Simulation summary

Within r2SCAN+rVV10, Zr2SiAsTe2 in P-4m2 is found to have a states at Fermi level with spin-orbit coupling of 0.23 per eV per atom.

Within r2SCAN+rVV10 with HSE06 band edges, Fm-3m CaS(100) on I4/mmm Ca2ZnN2(001) is found to have a valence offset (film less substrate) of -2.29 eV and a conduction offset (film less substrate) of -0.494 eV.

Ta4Sr5O15 in P-3m1 was studied in DFT-r2SCAN, where its energy above hull equals 14 meV/atom, its cohesive energy equals 6.79 eV/atom, its density equals 7.27 g/cm³ and its formation energy with spin-orbit coupling equals -3.312 eV/atom.

Within r2SCAN with HSE06 band edges, a magnesium dopant on a copper site (Mg(Cu)) in chalcopyrite CuBS2 (growth conditions most conducive to defect formation) is found to have a formation energy with Fermi level in mid gap of 1.74 eV.